Simulation summary

zirconium tin oxide (ZrSnO3) (#148), electrons in the conduction band | HSE06 with spin–orbit coupling | Seebeck coefficient (1e+18 cm⁻³ doping, 300 K) -717 μV/K | Seebeck coefficient (1e+19 cm⁻³ doping, 300 K) -518 μV/K | Seebeck coefficient (1e+20 cm⁻³ doping, 300 K) -320 μV/K | Seebeck coefficient (1e+21 cm⁻³ doping, 300 K) -124 μV/K
Ac2SiBr2 (#164) | r²SCAN+rVV10 | shear elastic modulus 15.7 GPa | Young's modulus E 39.2 GPa | Poisson ratio (ν) 0.25 | theoretical density 5.91 g/cm^3 | K 21.5 GPa | A^U 1.6
Ba7SnB6O18 (#148), at T = 300 K | r²SCAN | frequency below which phonons contribute 50% of κ_L 37 cm⁻¹ | frequency below which phonons contribute 90% of κ_L 113 cm⁻¹
Pt-In-Zn compound Pt2InZn (#47) | PET-OMAD-S (machine-learned potential) | VRH shear modulus G 44.38 GPa | Young's modulus E in the Hill approximation 122.5 GPa | isotropic Poisson ratio (VRH) 0.380 | speed of sound (longitudinal, polycrystalline) 3.892 km s⁻¹ | shear sound speed (polycrystalline) 1.712 km s⁻¹ | θ_D from elastic constants 230.1 K
CrFe3Ni12 (P4/mmm) | r²SCAN with spin–orbit coupling | magnetocrystalline anisotropy constant 0.15 MJ/m³ | magnetocrystalline anisotropy energy 0.010 meV per magnetic atom | magnetic anisotropy field H_K 0.28 T | dimensionless magnetic hardness (κ) 0.32 | theoretical limit of the magnetic energy product (BH)_max 240 kJ/m³ | net spin magnetization 1.36 T
Ni-Ru-Pt compound Ni5RuPt6 (#71) | r²SCAN | Ru local moment 1.51 μB
Pt-Cu-Al compound Pt2CuAl3 (#123) | GGA-PBEsol | reflectivity at 589 nm 63.44 % | refractive index n (λ = 589 nm) 2.604 | imaginary part of the refractive index at 589 nm 3.937 | refractive index n (λ = 193 nm) 1.847 | imaginary part of the refractive index at 193 nm 1.982
strontium manganese sulfide (SrMn2S4) (#43) | r²SCAN shifted to the HSE06 gap | theoretical E_onset − E_g 0.37 eV | threshold energy for direct absorption of 10 per micrometer 1.81 eV | absorption coefficient at 589 nm from direct transitions 18 per μm | ideal PCE at 0.5 μm absorber thickness (direct transitions only) 21.8 %
ordered AuGa1.5Al0.5 (#115) | r²SCAN | plasma frequency ω_p 7.45 eV | rms band velocity at the Fermi level 11.6 ×10⁵ m/s | ρ_0λ product 11.0 ×10⁻¹⁶ Ω m² | lowest plasma frequency ω_p 7.19 eV | maximum plasma frequency 7.58 eV | best-axis ρλ 10.6 ×10⁻¹⁶ Ω m²
K2PdAs2 (Cmcm) | r²SCAN+rVV10 | K 3p orbital occupancy per atom 6.0 | barycentre of the filled part of the K 3p band referenced to the valence band edge E_v -14.89 eV | Pd 4d orbital occupancy per atom 9.3 | barycentre of the filled part of the Pd 4d band referenced to the valence band edge E_v -2.66 eV | As 4s orbital occupancy per atom 1.7 | barycentre of the filled part of the As 4s band referenced to the valence band edge E_v -10.64 eV
Sc4Sb3Se (#65) | r²SCAN | elastic stiffness constant C44 34.3 GPa | elastic stiffness constant C55 69.2 GPa | elastic stiffness constant C66 33.7 GPa
CrO5Se (#2) | r²SCAN | elastic stiffness constant C24 5.3 GPa | elastic stiffness constant C25 17.4 GPa | elastic stiffness constant C26 39.3 GPa | elastic stiffness constant C34 -28.9 GPa | elastic stiffness constant C35 -35.3 GPa | elastic stiffness constant C36 22.1 GPa